DFT results

We ran PET-MAD-S 1.6 (machine-learned potential) on Ga2AlBP4 (I-42m) and found that its unit cell volume is 285.0 Å³ and its number of formula units Z is 2.
When Ag₇PbP₃S₁₂ (P2₁/c, no. 14) is calculated with revTPSS (remark: it relaxed far from the starting structure), the unit cell volume (Z = 4) is 1959 Å³.
When Hf₂MnCo₄Sn (Fd3̄m, no. 227) is calculated with r²SCAN, the unit cell volume is 1848 Å³ and the number of formula units Z is 16.
When kesterite Ag₂ZnSiSe₄ is calculated with r²SCAN, the unit cell volume is 386.0 Å³, the number of atoms in the cell is 16 and the volume per atom is 24.12 Å³.
When GeSnC (F222) is calculated with PET-OMat-S (machine-learned potential), the unit cell volume is 454.1 Å³ and the number of formula units Z is 8.
We ran PW91 on NaCl-type ZnTe and found that its unit cell volume is 190.9 Å³ and its number of formula units Z is 4.
We ran MACE-MPA-0 (machine-learned potential) on Sr₄ZnCdO₆ (C2/m, no. 12) and found that its unit cell volume is 385.7 Å³ and its number of formula units Z is 2.
When BaCuF4 (I4/mcm) is calculated with r²SCAN, the unit cell volume is 392.6 Å³ and the number of formula units Z is 4.
We ran LDA on ZrTaC2 (P-3m1) and found that its unit cell volume is 139.6 Å³ and its number of atoms in the cell is 12.
When CaSn₃Te₄ (I4/mmm, no. 139) is calculated with r2SCAN+rVV10, the unit cell volume is 511.4 Å³ and the number of atoms in the cell is 16.
When C₁₄H₁₄N₂O (P1̄, no. 2) is calculated with r2SCAN+rVV10, the unit cell volume (Z = 2) is 544.4 Å³ and the volume per atom is 8.780 Å³.
We ran r²SCAN on Cu₃YAl₂O₆ (C2/m, no. 12) and found that its unit cell volume (24 atoms) is 276.2 Å³.
We ran GGA-PBEsol on Tb₂PbC (P6₃/mmc, no. 194) and found that its unit cell volume is 180.7 Å³ and its number of formula units Z is 2.
When WZrTa2Ge2 (I4mm) is calculated with r2SCAN+SOC, the unit cell volume is 210.5 Å³, the number of atoms in the cell is 12 and the volume per atom is 17.54 Å³.
We ran TM on HfNbW₂C₄ (Cmmm, no. 65) and found that its unit cell volume (Z = 2) is 174.3 Å³.
When Y2BiO2 (I4/mmm) is calculated with r2SCAN+rVV10, the unit cell volume (10 atoms) is 199.3 Å³.
When dhcp Co is calculated with r2SCAN+rVV10, the unit cell volume (4 atoms) is 42.38 Å³.
We ran SevenNet-0 (machine-learned potential) on InAl₄P₂As₃ (I4̄m2, no. 119) and found that its unit cell volume is 468.1 Å³ and its number of formula units Z is 2.
When BaIn₆Al₂ (P4/mmm, no. 123) is calculated with MACE-MPA-0 (machine-learned potential) (remark: doubtful: it relaxed to a cell whose proportions differ from the given one's by over 8%), the unit cell volume (9 atoms) is 245.1 Å³.
We ran GGA-PBEsol on K₂Li₈NbSbO₁₀ (P1, no. 1) and found that its unit cell volume is 237.8 Å³ and its number of atoms in the cell is 22.
We ran SevenNet-0 (machine-learned potential) on BaCa₃Mg₄Bi₈ (I4mm, no. 107) and found that its unit cell volume (32 atoms) is 1019 Å³ and its volume per atom is 31.84 Å³.
When Zn₂SeTe (P2, no. 3) is calculated with Stillinger-Weber (force field) (remark: doubtful: it relaxed to a cell whose proportions differ from the given one's by over 8%), the unit cell volume is 291.2 Å³ and the number of formula units Z is 3.
We ran Stillinger-Weber (force field) on Cd₃SSeTe (Imm2, no. 44) and found that its unit cell volume (12 atoms) is 343.7 Å³.
We ran EAM (force field) on body-centered cubic Au and found that its unit cell volume is 33.91 Å³ and its number of atoms in the cell is 2.
We ran r²SCAN on Mn₃FeSiB₄ (Immm, no. 71) and found that its unit cell volume (Z = 4) is 324.4 Å³.
When AgCuNiSn (Pmn21) is calculated with MACE-MPA-0 (machine-learned potential), the unit cell volume (8 atoms) is 123.1 Å³.
We ran PET-OMat-S (machine-learned potential) on RbLiSe (P4/nmm) and found that its unit cell volume (6 atoms) is 163.4 Å³ and its volume per atom is 27.24 Å³.
When NaSbTe₂ (C2/c, no. 15) is calculated with HSE, the unit cell volume (16 atoms) is 532.1 Å³ and the volume per atom is 33.25 Å³.
We ran PET-OMAD-S (machine-learned potential) on Ba₂ZnTeO₆ (Fm3̄m, no. 225) and found that its unit cell volume (40 atoms) is 547.4 Å³ and its volume per atom is 13.68 Å³.
When Mg₃Cd₂O₅ (I4/mmm, no. 139) is calculated with r²SCAN, the unit cell volume (20 atoms) is 222.0 Å³ and the volume per atom is 11.10 Å³.
When Cs2Ba2BiI3 (R-3m) is calculated with r2SCAN+rVV10, the unit cell volume (hexagonal axes) is 1215 Å³, the number of atoms in the cell is 24 and the volume per atom is 50.63 Å³.
We ran r²SCAN on double perovskite Ca₃TeO₆ and found that its unit cell volume is 259.6 Å³ and its number of atoms in the cell is 20.